We ran r2SCAN + spin-orbit coupling on intermetallic Ta4Cr3Fe (Pmmm, #47) and found that its magnetocrystalline anisotropy K is 0.85 MJ/m³, its magnetic anisotropy energy (MAE) is 0.15 meV per magnetic atom and its magnetization due to electron spin is 0.15 T. We ran DFT-r2SCAN on the copper mercury manganese sulfide Cu2HgMnS4 (I-42m, #121) and found that its site-projected magnetic moment of Cu is -0.25 μ_B, its site-projected magnetic moment of Mn is 3.59 μ_B and its site-projected magnetic moment of S is -0.11 μ_B. When intermetallic Fe2IrZn (P4/mmm, #123) is calculated with DFT-r2SCAN (remark: without LO-TO splitting), the highest Γ-point phonon frequency is 270 cm-1. We ran DFT-r2SCAN on FeRhGe (P4/nmm) and found that its formation energy per atom is -0.34 eV atom⁻¹. When yttrium hexaboride (YB6) (Pm-3m, #221) is calculated with SCAN, the elastic stiffness constant C33 is 487 GPa, the elastic stiffness constant C44 is 38.4 GPa and the elastic stiffness constant C66 is 38.4 GPa. We ran r2SCAN shifted to the HSE06 gap + spin-orbit coupling on BiGaTeO6 (P312) and found that its refractive index in the long-wavelength limit is 2.15, its electronic part of the relative permittivity (ε_el) is 4.62, its index of refraction n for 589 nm light is 2.24, its long-wavelength Δn is 0.019, its double refraction for 589 nm light is 0.028 and its V-number is 16. When intermetallic Zr2Au3Al (Fmmm, #69) is calculated with DFT-r2SCAN, the average Bader volume per Zr atom is 14.6 Å³, the average Bader volume per Au atom is 23.7 Å³ and the average Bader volume per Al atom is 9.3 Å³. When the potassium actinium tin selenide KAcSnSe3 (P2_1/m, #11) is calculated with r2SCAN+rVV10, the K 3p orbital occupancy per atom is 6.0, the occupied K 3p band center relative to the valence band maximum is -13.80 eV, the Ac 6d orbital occupancy per atom is 1.8, the Ac 5f orbital occupancy per atom is 0.4, the occupied Ac 5f band center relative to the valence band maximum is -2.09 eV and the Sn 5s orbital occupancy per atom is 1.7. We ran DFT-r2SCAN on F1 In1 Na2 O2 (Pmmn, #59) and found that its mean Bader charge on sodium atoms is 0.88 e, its mean Bader charge on indium atoms is 1.87 e, its mean Bader charge on oxygen atoms is -1.37 e and its mean Bader charge on fluorine atoms is -0.89 e. We ran r2SCAN+rVV10 on As–Te–Se glass (11 at.% As, 50 at.% Te and 39 at.% Se) (remark: a learned potential made the glass) and found that its c_v (harmonic, 100 K) is 0.193 J/g·K, its c_v (harmonic, 150 K) is 0.216 J/g·K, its c_v (harmonic, 200 K) is 0.227 J/g·K, its c_v (harmonic, 250 K) is 0.232 J/g·K, its c_v (harmonic, 300 K) is 0.235 J/g·K and its c_v (harmonic, 400 K) is 0.238 J/g·K. We ran DFT-r2SCAN on chromium sesquiselenide (Cr2Se3) (P-31c, #163) (600 K) and found that its phonon frequency below which 50% of the heat is carried is 57 cm-1 and its phonon frequency below which 90% of the heat is carried is 107 cm-1. When the palladium selenide Pd8Se (I4/mmm, #139) is calculated with DFT-r2SCAN, the compression modulus is 171 GPa.